DFT results

We ran r²SCAN on Sr2BiI (P4/mmm) (P2/m order with 67% unlike pairs) and found that its configurational energy (R-3m ordering taken as zero) is 59.62 meV atom⁻¹.